Calculated properties

At the perturbation theory (r2SCAN) level, BiAgBa2 (Fm-3m) (temperature: 300, bands: hse06, carriers: holes, doping: 19) shows an optical dielectric constant (AMSET input) of 25.7. At the perturbation theory (r2SCAN) level, Au3SbS3 (R3c) (temperature: 600, bands: hse06, carriers: electrons, doping: 19) shows an optical dielectric constant (AMSET input) of 10.9. According to perturbation theory (r2SCAN), HgAg2GeTe3S (Cm) has an optical dielectric constant (AMSET input) of 11.9. At the perturbation theory (r2SCAN) level, MgAg2SiSe4 (I-4) (temperature: 600, bands: hse06, carriers: electrons, doping: 19) shows an optical dielectric constant (AMSET input) of 6.2. According to perturbation theory (r2SCAN), scheelite WSrO4 (I41/a) has an optical dielectric constant (AMSET input) of 3.3. At the perturbation theory (r2SCAN) level, CdZn3Te4 (P-43m) shows an optical dielectric constant (AMSET input) of 7.8. At the perturbation theory (r2SCAN) level, KCaBiCl6 (P-31c) shows an optical dielectric constant (AMSET input) of 2.8. According to perturbation theory (r2SCAN), cubic AlSb (temperature: 300, bands: hse06, carriers: electrons, doping: 19) has an optical dielectric constant (AMSET input) of 10.2. At the perturbation theory (r2SCAN) level, ilmenite-type ZnGeO3 (R-3) (temperature: 300, bands: hse06, carriers: electrons, doping: 19) shows an optical dielectric constant (AMSET input) of 4.0.